Simulation summary

Crystal  Space group  Method  Result
Ba2PtGa  R3m  r²SCAN+rVV10  principal EFG component V_zz at the Ga site 8.32 ×10²¹ V/m²; EFG asymmetry (Ga) 0.00; modulus of the gallium nuclear quadrupole coupling e²Qq/h 34.4 MHz; highest Ga NQR frequency 17.2 MHz
La2Ga2Sn  P4/mbm  r²SCAN  principal EFG component V_zz at the La site -8.90 ×10²¹ V/m²; EFG asymmetry (La) 0.97; modulus of the lanthanum nuclear quadrupole coupling e²Qq/h 44.3 MHz; highest La NQR frequency 8.53 MHz; principal EFG component V_zz at the Ga site -8.97 ×10²¹ V/m²; EFG asymmetry (Ga) 0.68